Calculated properties

When CCl3F3Si (space group C2/m) is calculated with PET-MAD-S 1.6+D3(BJ) (machine-learned potential), the unit cell volume (Z = 4) is 654.5 Å³.
We ran r²SCAN+rVV10 on HfF4·3H2O (space group P2_1/c) and found that its unit cell volume is 505.7 Å³ and its number of atoms in the cell is 56.
We ran MACE-MPA-0 (machine-learned potential) on Zn3CdSSeTe2 (space group Pmm2) and found that its unit cell volume (8 atoms) is 218.7 Å³.
We ran DFT-r2SCAN on CsNi(SCN)3 (space group P21/c) and found that its unit cell volume (44 atoms) is 935.0 Å³.
When AuInCl4 (space group C2/m) is calculated with PBE+D3(BJ), the unit cell volume (12 atoms) is 311.6 Å³.
We ran PET-OMat-S (machine-learned potential) on W3Si2 (space group P4/mbm) and found that its unit cell volume is 145.6 Å³, its number of atoms in the cell is 10 and its volume per atom is 14.56 Å³.
We ran r²SCAN+rVV10 on KBa2SbO5 (space group Immm) and found that its unit cell volume is 311.3 Å³ and its number of formula units Z is 2.
We ran DFT-r2SCAN on K3Cu3P2 (space group R-3m) and found that its unit cell volume (hexagonal axes, 24 atoms) is 555.1 Å³.
We ran DFT-r2SCAN on Li2AgBi (space group Cmcm) and found that its unit cell volume is 348.5 Å³, its number of atoms in the cell is 16 and its volume per atom is 21.78 Å³.
When Zr3S2Cl6 (space group P-3m1) is calculated with DFT-PBEsol, the unit cell volume is 273.5 Å³, the number of formula units Z is 1 and the volume per atom is 24.86 Å³.
When NiAs-type ZrTe (space group P63/mmc) is calculated with DFT-PBEsol, the unit cell volume is 92.61 Å³, the number of atoms in the cell is 4 and the volume per atom is 23.15 Å³.
When Cu2Ga2SO3 (space group Cm) is calculated with SevenNet-0 (machine-learned potential), the unit cell volume (16 atoms) is 198.7 Å³.
When Li2PbGeS3Se (space group Cm) is calculated with PET-MAD-S 1.6 (machine-learned potential), the unit cell volume is 349.4 Å³ and the number of formula units Z is 2.
When Ba2CuCrF8 (space group Fmmm) is calculated with DFT-PBE, the unit cell volume (48 atoms) is 836.2 Å³ and the volume per atom is 17.42 Å³.
We ran GFN1-xTB (tight binding) on wurtzite indium phosphide (space group P6_3mc) and found that its unit cell volume is 106.8 Å³ and its number of atoms in the cell is 4.
We ran PET-MAD-S 1.6 (machine-learned potential) on Sr2Ag2ZrS5 (space group C2/m) and found that its unit cell volume (Z = 2) is 451.7 Å³ and its volume per atom is 22.58 Å³.